Within r2SCAN, Bi2Hf35Sn11O96 in P2 is found to have a volume of the unit cell (Z = 1) of 1765 Å³.

Within PBE, YTa4Se4S4 in F-43m is found to have a volume of the unit cell of 1208 Å³ and a number of atoms in the cell of 52.

Within r2SCANh, BaZn15S16 in P63mc is found to have a volume of the unit cell (64 atoms) of 1317 Å³.

Within PBEsol, L12 YPd3 in Pm-3m is found to have a volume of the unit cell of 66.74 Å³, a number of atoms in the cell of 4 and a volume per atom of 16.68 Å³.

Tl2TeO6 in P321 was studied in r2SCAN, where its volume of the unit cell equals 363.1 Å³ and its number of formula units Z equals 3.

HfAl2Mn3 in P4/mmm was studied in HSE06, where its volume of the unit cell (6 atoms) equals 100.7 Å³.

Within revPBE+D3(BJ), CdZnTe2 in P-4m2 is found to have a volume of the unit cell of 123.3 Å³ and a number of formula units Z of 1.

Within r2SCAN+rVV10, TlGeBrF2 in P21/m is found to have a volume of the unit cell of 234.2 Å³ and a number of atoms in the cell of 10.

Within PET-MAD-S 1.6 (machine-learned potential), Pt5Zn3 in R-3m is found to have a volume of the unit cell (hexagonal axes) of 352.5 Å³ and a number of atoms in the cell of 24.

RhCu7 in P2/m was studied in PET-OMat-S (machine-learned potential), where its volume of the unit cell (Z = 1) equals 97.42 Å³.

PbBiHf4N3 in P3m1 was studied in r2SCAN, where its volume of the unit cell (Z = 1) equals 153.6 Å³ and its volume per atom equals 17.07 Å³.

Ga2AsBi in R3m was studied in LDA, where its volume of the unit cell (hexagonal axes, Z = 3) equals 314.6 Å³.

Within r2SCAN, CsTi24Ta6Ga9C18O6 in P-62m is found to have a volume of the unit cell of 853.8 Å³, a number of atoms in the cell of 64 and a volume per atom of 13.34 Å³.

CdBeSiTe4 in I-4 was studied in r2SCAN+rVV10, where its volume of the unit cell equals 416.9 Å³ and its number of formula units Z equals 2.

SiTe2F5 in C2/m was studied in r2SCAN+D3(BJ), where its volume of the unit cell (16 atoms) equals 272.3 Å³ and its volume per atom equals 17.02 Å³.

NbMoSi4 in Cmmm was studied in LDA, where its volume of the unit cell (12 atoms) equals 165.0 Å³ and its volume per atom equals 13.75 Å³.

NiAuSn2 in P63/mmc was studied in r2SCAN, where its volume of the unit cell equals 158.9 Å³ and its number of formula units Z equals 2.

Within HISS+SOC, Ca2AuAg in P4/mmm is found to have a volume of the unit cell of 100.7 Å³, a number of formula units Z of 1 and a volume per atom of 25.18 Å³.

iridium(III) sulfide in Pbcn was studied in rev-vdW-DF2, where its volume of the unit cell (Z = 4) equals 317.2 Å³.

Y3Hg2Ga in P4/mmm was studied in HSE06, where its volume of the unit cell (6 atoms) equals 148.3 Å³ and its volume per atom equals 24.72 Å³.

germanium disulfide in Pmc21 was studied in r2SCAN+rVV10, where its volume of the unit cell (Z = 2) equals 138.1 Å³.

Within PET-OMat-S (machine-learned potential), ordered PtCd0.5Zn0.5 in P4/mmm is found to have a volume of the unit cell of 64.30 Å³, a number of atoms in the cell of 4 and a volume per atom of 16.07 Å³.

Fe4Cu2PtNi in Amm2 was studied in r2SCAN, where its volume of the unit cell equals 195.4 Å³ and its number of formula units Z equals 2.

Within r2SCAN+D4, bismuth oxyselenide in I4/mmm is found to have a volume of the unit cell of 184.5 Å³, a number of atoms in the cell of 10 and a volume per atom of 18.45 Å³.

Within PBE, AuAl3 in Fm-3m is found to have a volume of the unit cell of 277.4 Å³ and a number of formula units Z of 4.

Within PBEsol, Sr2CaWO6 in P21/c is found to have a volume of the unit cell (Z = 2) of 273.4 Å³.

NaMn4V3O12 in Im-3 was studied in PBE+U, where its volume of the unit cell (Z = 2) equals 419.2 Å³.

Within PET-OMAD-S (machine-learned potential), TiV3N in P4/mmm is found to have a volume of the unit cell (5 atoms) of 61.18 Å³.

Within rev-vdW-DF2, KSbCl4 in C2/m is found to have a volume of the unit cell (Z = 2) of 356.0 Å³ and a volume per atom of 29.67 Å³.

Within r2SCAN, LiYMgWN4 in I-4 is found to have a volume of the unit cell (16 atoms) of 202.1 Å³ and a volume per atom of 12.63 Å³.

MnWSb2 in P-3m1 was studied in PBE, where its volume of the unit cell (Z = 1) equals 82.53 Å³.

WC-type niobium nitride in P-6m2 was studied in optB88-vdW, where its volume of the unit cell (2 atoms) equals 22.06 Å³.